First-principles data

According to DFT-PBEsol, CoPt3 (space group R-3m) has a conventional cell volume (hexagonal axes, 12 atoms) of 169.4 Å³. At the DFT-PBEsol level, Li2IrSn (space group #216) shows a cell volume V of 239.4 Å³, a number of formula units Z of 4 and a volume per atom of 14.96 Å³. At the r2SCAN+rVV10 level, RaSr2Se3 (space group #164) shows a unit cell volume (6 atoms) of 199.4 Å³ and a volume per atom of 33.23 Å³. At the rev-vdW-DF2 level, CsNaO (space group #166) shows a unit-cell volume (hexagonal axes) of 421.4 Å³ and a number of atoms in the cell of 18. At the DFT-r2SCAN level, Sc2O3 (space group #167) shows a volume of the conventional unit cell (hexagonal axes) of 350.1 Å³ and a number of formula units Z of 6. According to LAK, 2H-AuAlO2 has a volume of the unit cell of 92.21 Å³ and a number of formula units Z of 2. According to PET-OMAD-S (machine-learned potential), A15 V3Au has a unit cell volume (8 atoms) of 111.0 Å³ and a volume per atom of 13.87 Å³. According to DFT-PBEsol, NaBaLaBr6 (space group #143) has a unit cell volume (Z = 1) of 266.8 Å³ and a volume per atom of 29.64 Å³. According to MACE-MPA-0+D3(BJ) (machine-learned potential), ZrSiTe (space group #129) has a conventional cell volume (Z = 2) of 122.2 Å³ and a volume per atom of 20.36 Å³. According to LAK, Sc2InN3 (space group #12) has a unit-cell volume of 291.0 Å³ and a number of atoms in the cell of 24. According to DFT-PBE, NiSi (space group Pmmn) has a conventional cell volume (Z = 2) of 46.80 Å³. According to DFT-r2SCAN, Li7Zn6Pb3 (space group P-43m) has a cell volume (Z = 1) of 270.9 Å³.